DFT results

Y4As2Se3 (P-3m1); r²SCAN+rVV10; E_f: -1.93 eV/atom
Na2InAlSe4 (I-4); LDA; E_f: -0.90 eV/atom
CaMg7Hg8O16 (C2/m); PBEsol; E_f: -1.60 eV/atom
Ti2CrCu (P4/mmm); r2SCAN; E_f: -0.01 eV/atom
Ag2AuSn (P3m1); PBEsol+D3(BJ) (remark: doubtful: it includes the strain energy of another functional's geometry); E_f: 0.08 eV/atom
Ba2AgTl3 (Cm); r2SCAN; E_f: -0.44 eV/atom
CoCr3(PO4)6 (P1); r²SCAN+U; E_f: -2.04 eV/atom
In4GaN3As2 (R3m); PET-MAD-S 1.6 (machine-learned potential); E_f: 0.04 eV/atom
Nb3Fe (Fm-3m); MACE-MPA-0 (machine-learned potential); E_f: 0.01 eV/atom
Au2GaTe3 (Cc); MACE-MPA-0 (machine-learned potential); E_f: -0.20 eV/atom
Pb2S (P4/nmm); r²SCAN+rVV10; E_f: -0.42 eV/atom
ScAgO2 (P3m1); RPA@r²SCAN; E_f: -2.42 eV/atom
GePN3 (P21); r²SCAN+rVV10; E_f: -0.33 eV/atom
SrPdCl4 (I4/mcm); PBEsol; E_f: -1.52 eV/atom
Au4In7Pd (P-43m); r2SCAN; E_f: -0.26 eV/atom
La3BeCrS7 (P63); r2SCAN; E_f: -1.98 eV/atom
Sr3Rh2P (R-3c); r2SCAN; E_f: -0.66 eV/atom
ZrNbP (Pnma); r2SCAN; E_f: -1.20 eV/atom
Sr6PtAu2 (Pnnm); r2SCAN; E_f: -0.63 eV/atom
θ-Ni2Si (P63/mmc); r2SCAN; E_f: -0.48 eV/atom; vs experiment: Ni2Si (orthorhombic, Pnma): formation enthalpy -34.1 kcal/mol (298 K)
Co4PdS8 (C2/m); r2SCAN; E_f: -0.41 eV/atom
La2SbH3 (P-3m1); r2SCAN; E_f: -0.95 eV/atom
Sn3PbTe4 (Pm-3m); SCAN (remark: doubtful: it includes the strain energy of another functional's geometry); E_f: -0.26 eV/atom
TiTa4Hf5 (P4/mmm); LAK (remark: doubtful: it includes the strain energy of another functional's geometry); E_f: 0.24 eV/atom
In2GaAlP3As (Cm); PBEsol; E_f: -0.31 eV/atom
Sc6Ni5Ge (Immm); r2SCAN; E_f: -0.51 eV/atom
Ca2O (Fm-3m); r2SCAN; E_f: -1.38 eV/atom
YRu2Ge2 (I4/mmm); PBEsol; E_f: -0.67 eV/atom
Sc5BiSe4 (Immm); SevenNet-0 (machine-learned potential); E_f: -1.45 eV/atom
EuO (europium(II) oxide) (Fm-3m); revPBE+D3; E_f: -2.87 eV/atom; vs experiment: formation enthalpy -590 kJ/mol
Si3Ge2Sn (I-4m2); PBEsol; E_f: 0.07 eV/atom
BaReH9 (barium nonahydridorhenate) (Cmcm); r2SCAN; E_f: -0.35 eV/atom